Within r2SCAN, orthorhombic TiScNaO4 [Pmc21] is found to have a ΔEf of -3.2 eV/atom.

Within MACE-MPA-0 (machine-learned potential), pyrite-type PbO2 [Pa-3] is found to have a ΔEf of -1.0 eV/atom. In experiments on PbO2 (P42/mnm), the formation enthalpy is -274 kJ/mol, or -0.947 eV/atom (298 K).

tetragonal CrCa2O4 [I4/mmm] was studied in PBEsol, where its ΔEf equals -2.7 eV/atom.

Within r2SCAN-L, TaRh [Pnma] (remark: doubtful: it includes the strain energy of another functional's geometry) is found to have a ΔEf of -0.4 eV/atom.

trigonal NbRbCsCl6 [P-31c] was studied in r2SCAN+rVV10, where its ΔEf equals -1.9 eV/atom.

orthorhombic AgAlAsO4F [Pnna] was studied in r2SCAN+rVV10, where its ΔEf equals -2.0 eV/atom.

monoclinic ordered Hg0.5Cd0.5Se [Cm] was studied in r2SCAN+rVV10, where its ΔEf equals -0.5 eV/atom.

rhombohedral BiSc2Sb [R-3m] was studied in r2SCAN+rVV10, where its ΔEf equals -1.0 eV/atom.

Within r2SCAN, trigonal Cr2TlRbO8 [P-3] is found to have a ΔEf of -1.7 eV/atom.

Within RPBE, orthorhombic Ga2Na2GeS6 [Fdd2] is found to have a ΔEf of -0.8 eV/atom.

AgTlS2 [P-4m2] was studied in MACE-MPA-0+D3(BJ) (machine-learned potential), where its ΔEf equals -0.2 eV/atom.

CuBeAuSiTe4 [I-4] was studied in HSE06+D3, where its ΔEf equals -0.2 eV/atom.

Within r2SCAN+D3(BJ), CsCuC2 [P4/mmm] is found to have a ΔEf of 0.2 eV/atom.

monoclinic Li2ZrO3 [C2/c] was studied in B3LYP, where its ΔEf equals -3.0 eV/atom. Measurements on it find a formation enthalpy of -1762.3 kJ/mol (298 K).

Within r2SCAN, cubic GaSb is found to have a ΔEf of -0.2 eV/atom. As measured, it has a formation enthalpy of -41.8 kJ/mol (298 K).

Ga2Sb2NP3 [P3m1] was studied in RPA@r2SCAN, where its ΔEf equals 0.1 eV/atom.

Within r2SCAN, Y2HfPt2 [P4/mbm] is found to have a ΔEf of -1.0 eV/atom.

Within AM05, trigonal SrSbAs [P3m1] is found to have a ΔEf of -0.6 eV/atom.

orthorhombic MgCaSrSbAs [Cmc21] was studied in r2SCAN+rVV10, where its ΔEf equals -1.2 eV/atom.

Within r2SCAN, SrLa2Co [R3m] is found to have a ΔEf of 0.0 eV/atom.

tetragonal ordered NbVSi2As1.5P0.5 [I4mm] was studied in r2SCAN, where its ΔEf equals -0.6 eV/atom.

monoclinic Si6CSn2Ge3 [C2] was studied in PBEsol, where its ΔEf equals 0.2 eV/atom.

orthorhombic Rh2Mg2B [Immm] was studied in r2SCAN, where its ΔEf equals -0.6 eV/atom.

hexagonal ZrTi5 [P-62m] was studied in PBEsol, where its ΔEf equals 0.0 eV/atom.

monoclinic PaIn2Cl6 [P21/c] was studied in r2SCAN+rVV10, where its ΔEf equals -1.7 eV/atom.

triclinic ordered ZrTa2.5Nb0.5O6 [P1] was studied in r2SCAN+D3(BJ)-ATM (remark: doubtful: it includes the strain energy of another functional's geometry), where its ΔEf equals -2.9 eV/atom.

Within HSE06+D3, rhombohedral CsBrF6 [R-3] is found to have a ΔEf of -1.5 eV/atom.

Within r2SCAN+rVV10, rhombohedral PrTlTe2 [R-3m] is found to have a ΔEf of -1.3 eV/atom.

Within r2SCAN+rVV10, monoclinic C17H15IN2O [C2] is found to have a ΔEf of -0.1 eV/atom.

PdNi2AgIn2 [Cmmm] was studied in MS0 (remark: doubtful: it includes the strain energy of another functional's geometry), where its ΔEf equals 0.0 eV/atom.

tetragonal HgBeGe2As4 [I-42m] was studied in WC, where its ΔEf equals 0.0 eV/atom.

orthorhombic Zn3Pt2Pd2Mn [Pmmm] was studied in HSE06, where its ΔEf equals -0.7 eV/atom.